rigid-ion Morse (force field) gives BaCaTi2O6 (Amm2) (remark: doubtful) a unit-cell volume of 242.3 Å³, a number of formula units Z of 2 and a volume per atom of 12.11 Å³. r²SCAN+D4 predicts that NO3Cl (Cmc21) has a cell volume V of 319.8 Å³ and a number of atoms in the cell of 20. r2SCAN predicts that NiGaAl (F-43m) has a cell volume V of 177.7 Å³ and a number of atoms in the cell of 12. PET-OMAD-S (machine-learned potential) gives lanarkite (Pb2SO5) a unit cell volume of 497.3 Å³, a number of formula units Z of 4 and a volume per atom of 15.54 Å³. r2SCAN gives tetragonal FePd4 (I4/m) a cell volume V of 145.2 Å³ and a number of atoms in the cell of 10. HSE12s predicts that TiIrNi2Ge2 (P4mm) has a unit-cell volume (Z = 1) of 79.83 Å³. PBEsol predicts that HfZrGe2O8 (P-1) has a conventional cell volume (12 atoms) of 131.0 Å³. PBE gives orthorhombic TiVO4 (Cmmm) a cell volume of 124.6 Å³ and a number of atoms in the cell of 12. SevenNet-l3i5 (machine-learned potential) gives trigonal Ga2AlSb3 (P3m1) a cell volume V (Z = 1) of 178.7 Å³. r²SCAN+D3(BJ) gives monoclinic Bi2TeSeS (C2/m) a volume of the conventional unit cell of 600.0 Å³, a number of formula units Z of 4 and a volume per atom of 30.00 Å³. PET-OMAD-S (machine-learned potential) predicts that trigonal PtAuNi2Si2 (P3m1) has a unit cell volume (6 atoms) of 81.88 Å³. r2SCAN gives orthorhombic Y4CSe2 (Cmmm) a unit cell volume of 349.3 Å³ and a number of atoms in the cell of 14. PET-MAD-S 1.6 (machine-learned potential) gives orthorhombic SnSi (Pmma) a unit cell volume (8 atoms) of 216.3 Å³. r2SCAN gives tetragonal UV4P2 (P42/mnm) a conventional cell volume of 207.2 Å³, a number of atoms in the cell of 14 and a volume per atom of 14.80 Å³. r2SCAN predicts that VNb3N4 (P-6m2) has a volume of the unit cell (8 atoms) of 82.53 Å³. PBEsol predicts that InCu3S2 (C2/m) has a unit cell volume (24 atoms) of 405.9 Å³. GFN1-xTB (tight binding) predicts that trigonal NbMoSe4 (P-3m1) (remark: doubtful: it relaxed to a cell whose proportions differ from the given one's by over 8%) has a unit cell volume (12 atoms) of 225.2 Å³. r2SCAN predicts that trigonal Sc2Pt3In (P-3m1) has a cell volume V of 106.0 Å³, a number of formula units Z of 1 and a volume per atom of 17.66 Å³. PET-MAD-S 1.6 (machine-learned potential) predicts that zinc-blende boron phosphide has a volume of the unit cell (8 atoms) of 93.56 Å³ and a volume per atom of 11.69 Å³. LDA predicts that cubic Cd6SnSiNF (F-43m) has a unit-cell volume (40 atoms) of 750.4 Å³. MACE-MPA-0 (machine-learned potential) predicts that Cd4S3Te (P3m1) has a cell volume V of 230.0 Å³ and a number of formula units Z of 1. r2SCAN predicts that triclinic Ba10LaBi9O30 (P-1) has a unit cell volume of 833.5 Å³ and a number of formula units Z of 1. PBE+D3(BJ) predicts that cubic AuSn3 (Fm-3m) has a volume of the conventional unit cell (16 atoms) of 383.0 Å³. LDA predicts that rhombohedral CrCuSi2Te6 (R3) (remark: doubtful: it relaxed to a cell whose proportions differ from the given one's by over 8%) has a unit cell volume (hexagonal axes) of 739.1 Å³, a number of formula units Z of 3 and a volume per atom of 24.64 Å³.